Within DFT (r2SCAN), Gd$_{2}$W$_{3}$O$_{12}$ (gadolinium tungstate) (Pbcn, no. 60) is found to have a hole mass (along c) of 20 m_e, a hole mass (along b) of 36 m_e and a hole mass (along a) of 43 m_e. AgK$_{2}$P (Cmcm, no. 63) was studied in r2SCAN+rVV10 and r2SCAN, where its electron Frohlich coupling equals 1.21, its electron polaron binding equals 28 meV, its electron polaron mass equals 0.49 m_e, its hole Frohlich coupling equals 2.62, its hole polaron binding equals 60 meV and its hole polaron mass equals 3.6 m_e. Within r2SCAN with HSE06 band edges, As-site Sn in Ru$_{3}$Ti$_{2}$As$_{2}$ (R3m, no. 160) (Wyckoff site 3a, (x, y, z) = (0, 0, 0.25), atomic chemical potentials minimizing the defect formation energy) is found to have a formation energy with Fermi level at valence band top (charge 0) of 0.86 eV and a formation energy with Fermi level at valence band top (charge -1) of 0.86 eV. Within r2SCAN+SOC, free holes in PdSr (Cmcm, no. 63) (remark: The undoped crystal's own electrons and holes change the coefficient by 10 μV/K or more up to 10²¹ per cm³ at 300 K, up to 10²¹ at 600 K and up to 10²¹ at 900 K, and the second set's often at heavier doping and lower temperature too. Those values, of which some even have their sign reversed, hang on the overlap, and on giving electrons and holes the same relaxation time) is found to have a Seebeck coefficient at 300 K (doping 1e+18 per cm³) of -2 μV/K, a Seebeck coefficient at 300 K (doping 1e+19 per cm³) of -2 μV/K, a Seebeck coefficient at 300 K (doping 1e+20 per cm³) of 6 μV/K and a Seebeck coefficient at 300 K (doping 1e+21 per cm³) of 33 μV/K. PtFeBiO$_{6}$ (P$\bar{3}$1c, no. 163) was studied in r2SCAN+U, where its sizes of spin moments (with spin-orbit coupling, Fe) equals 3.90 μB. SnCdAg$_{2}$SeS$_{3}$ (Cm, no. 8) was studied in HSE06+SOC, where its undoped Seebeck coefficient (best conducting, 600 K) equals -353 μV/K, its undoped Seebeck coefficient (best conducting, 900 K) equals -251 μV/K, its undoped Seebeck coefficient (second, 600 K) equals -792 μV/K, its undoped Seebeck coefficient (second, 900 K) equals -557 μV/K, its undoped Seebeck coefficient (third, 600 K) equals -820 μV/K and its undoped Seebeck coefficient (third, 900 K) equals -507 μV/K. Ba3SrCl8 (I4/mmm) was studied in r2SCAN+rVV10, where its energy above hull equals 22 meV/atom, its cohesive energy equals 4.58 eV/atom and its density equals 3.47 g/cm³. Within DFT (r2SCAN), Co in an interstitial position in AlN glass (atomic ratio Al:N = 50:50) (Δμ_Co = 0 (fcc Co), ε$_{F}$ = ε$_{VBM}$, site-averaged) (remark: the same calculation in HSE06 failed its lab check in oxides; a learned potential made the glass) is found to have a formation energy (charge +3) of 1.05 eV, a formation energy (charge +2) of 0.61 eV, a formation energy (charge +1) of 1.10 eV and a formation energy (charge 0) of 3.11 eV. Al$_{3}$Au$_{5}$ (P4/mmm, no. 123) was studied in DFT (r2SCAN), where its unscreened plasma energy of free electrons equals 6.69 eV, its least unscreened plasma energy over polarisations equals 4.29 eV, its lowest plasmon equals 15.44 eV, its plasmonic quality −ε1/ε2 at 633 nm equals 0.41, its sunlight absorbed by an opaque piece equals 30 % and its daylight through a 10 nm film equals 22 %. Within r2SCAN+SOC, AgP$_{3}$Se$_{6}$ (C2, no. 5) (remark: The undoped crystal's own electrons and holes change the coefficient by 10 μV/K or more up to 10¹⁸ per cm³ at 900 K, and the second set's often at heavier doping and lower temperature too. Those values hang on the gap, and on giving electrons and holes the same relaxation time. r2SCAN usually makes a gap too narrow. HSE06 gives these bands a gap of 1.38 eV) is found to have a undoped conductivity over relaxation time (best conducting, 600 K) of 0.00032 ×10¹⁸ per Ω m s, a undoped conductivity over relaxation time (best conducting, 900 K) of 0.016 ×10¹⁸ per Ω m s, a undoped conductivity over relaxation time (second, 600 K) of 0.00026 ×10¹⁸ per Ω m s, a undoped conductivity over relaxation time (second, 900 K) of 0.014 ×10¹⁸ per Ω m s, a undoped conductivity over relaxation time (third, 600 K) of 0.00016 ×10¹⁸ per Ω m s and a undoped conductivity over relaxation time (third, 900 K) of 0.0080 ×10¹⁸ per Ω m s. Ag2CdSnTe2Se2 (Fmm2) was studied in r2SCAN+rVV10 (remark: without LO-TO splitting), where its highest zone-center phonon equals 210 cm-1. Within DFT (r2SCAN), a random alloy of BiV0.5As0.5O4 (I41/a) is found to have a formation energy of -1.77 eV/atom. Fe$_{2}$TiB$_{2}$ (I4/mmm, no. 139) was studied in r2SCAN+SOC, where its orbital moments (spins along c, Ti) equals -0.001 μB and its orbital moments (spins along c, Fe) equals 0.032 μB. Mg4IrNiIn2 (P-6m2) (on the lattice of Mg4IrPtIn2) was studied in MACE-MPA-0 (machine-learned potential), where its elastic constant C44 equals 25.21 GPa, its Poisson's ratio (Hill average) equals 0.317, its longitudinal speed of sound in a polycrystal equals 3.937 km/s, its transverse speed of sound in a polycrystal equals 2.037 km/s and its elastic Debye temperature equals 250.1 K. Within DFT (PBEsol), Rb2MnI4 (I4/mmm) is found to have a bulk modulus of 15 GPa. RuZnLaSrO$_{6}$ (Pc, no. 7) was studied in DFT (r2SCAN), where its rms displacement at 298 K (O, a) equals 0.087 Å, its rms displacement at 298 K (O, b) equals 0.091 Å and its rms displacement at 298 K (O, c) equals 0.090 Å. Pt$_{5}$MgP (P4/mmm, no. 123) was studied in r2SCAN, at 300 K with vibrations, where its volume at 300 K with vibrations by r2SCAN equals 15.34 Å³ per atom. Bi(0001) on ZrO2(110) (polar orthorhombic hafnia structure) was studied in r2SCAN+rVV10 (remark: this method failed a lab check: a work of adhesion's change between two substrates), where its work of separation equals 0.530 J/m², its work of adhesion (at most twice the metal's surface energy) equals 0.529 J/m² and its contact angle equals 45.6 degrees. Within DFT (r2SCAN), Sr2Pt3Cu (R-3m) is found to have a states at the Fermi level per eV per atom of its element (Sr 4d) of 0.38, a states at the Fermi level per eV per atom of its element (Pt 5d) of 0.34 and a states at the Fermi level per eV per atom of its element (Cu 3d) of 0.13. RhSnRuO6 (P42nm) was studied in DFT (r2SCAN), where its bulk over shear modulus equals 2.38, its longitudinal sound speed equals 7.33 km/s, its transverse sound speed equals 3.80 km/s, its mean sound speed equals 4.26 km/s, its Debye temperature equals 569 K and its minimum lattice thermal conductivity equals 1.7 W/(m K). Within r2SCAN+rVV10, NaTlAu2Te2 (P-3m1) is found to have a field gradient Vzz (Te) of -35.6 ×10²¹ V/m² and a field gradient's asymmetry (Te) of 0.00. Pt$_{5}$PdSe$_{12}$ (C2/m, no. 12) was studied in r2SCAN+rVV10, where its shear modulus equals 25.8 GPa, its Young's modulus equals 65.2 GPa, its Poisson ratio equals 0.27, its density equals 8.56 g/cm³, its hydrostatic bulk modulus equals 32.5 GPa and its universal anisotropy index equals 3.7. Within DFT (PBEsol), La3CSb (Pm-3m) is found to have a lowest optical phonon at the zone centre (negative if imaginary) of 86.31 cm⁻¹. Within hybrid DFT (HSE06), Bi$_{2}$Sr$_{2}$O$_{5}$ (P2$_{1}$/m, no. 11) is found to have a calculated band gap of 3.21 eV. Within DFT (r2SCAN), Mg$_{3}$Ag$_{5}$F$_{12}$ (P$\bar{6}$2m, no. 189) is found to have a shear modulus of 22.2 GPa, a Young's modulus of 60.8 GPa, a Poisson ratio of 0.37, a density of 5.46 g/cm³ and a hydrostatic bulk modulus of 77.7 GPa. Within DFT (r2SCAN), SnRhTm (P$\bar{6}$2m, no. 189) is found to have a mean Bader charge (Tm) of 1.59 e, a mean Bader charge (Rh) of -1.39 e and a mean Bader charge (Sn) of -0.20 e. AlSiHfO$_{x}$ glass (Al:Si:Hf = 47:33:20) was studied in DFT (r2SCAN) (remark: a learned potential made the glass), where its static dielectric constant equals 8.325. Sc$_{2}$MnCoO$_{6}$ (P2$_{1}$/c, no. 14) was studied in r2SCAN+U, where its mean phonon frequency (Co) equals 226 cm-1, its mean phonon frequency (Mn) equals 350 cm-1, its mean phonon frequency (Sc) equals 257 cm-1 and its mean phonon frequency (O) equals 442 cm-1. S on the Hg site in Hg$_{3}$MgS$_{4}$ (P$\bar{4}$3m, no. 215) (growth conditions most conducive to defect formation) was studied in r2SCAN+rVV10 with HSE06 band edges, where its formation energy with Fermi level at valence band top (charge -2) equals 4.34 eV. Within r2SCAN+rVV10, ZrSe$_{2}$S (P2$_{1}$/m, no. 11) is found to have a density of 5.13 g/cm³, an energy above competing phases of -14 meV/atom and a cohesive energy of 4.95 eV/atom. Cs$_{3}$BF$_{6}$ (Cmc2$_{1}$, no. 36) was studied in r2SCAN+SOC, where its valence spin splitting equals 2 meV and its conduction spin splitting equals 0.00 meV. The (001) facet of Ba$_{5}$TeSe$_{4}$ (Immm, no. 71) (outermost layer a half-occupied layer of BaTe, subsurface Se, from the bulk band edges) was studied in hybrid DFT (HSE06), where its surface ionization energy equals 5.24 eV.